Calculated properties

Compound	Space group	Method	Remark	Magnetic moment [μB per formula unit]
Ag6Ti2SnS9	R3	r2SCAN meta-GGA	-	0.00
VAg₅	P2/m, No. 10	DFT (PBEsol)	-	0.00
Os₂SiB₂	P6₃/mmc, No. 194	r2SCAN meta-GGA	-	0.00
vanadium antimonate	C2/c, No. 15	r2SCAN+rVV10	-	0.00
ZnAlAsTe	Pmn2₁, No. 31	r2SCAN meta-GGA	-	0.00
LiDyO₂	Pnma, No. 62	r2SCAN meta-GGA	4f moments left out	0.00
Ni₂Ga₃	P3̄m1, No. 164	r2SCAN+rVV10	-	0.00
hexagonal rhenium diboride	-	r2SCAN meta-GGA	-	0.00
Ba₂CaMoO₆	I4/m, No. 87	r2SCAN meta-GGA	-	0.00
Ru₂Cu₇Al₃	I4̄m2, No. 119	r2SCAN meta-GGA	another spin order may be lower	1.08
ScVWO7	P21/c	r2SCAN+rVV10	-	0.00
Cs₂RbAl₂AsSe₃	P2₁/m, No. 11	r2SCAN+rVV10	-	0.00
FeAsSe	P213	r2SCAN meta-GGA	-	0.00
PtBe12	I4/mmm	DFT (PBE)	-	0.00
Rb₂TiAs₂	Ibam, No. 72	r2SCAN+rVV10	-	0.00
TiRu3O8	Immm	r2SCAN meta-GGA	the magnetic order is undecided	0.00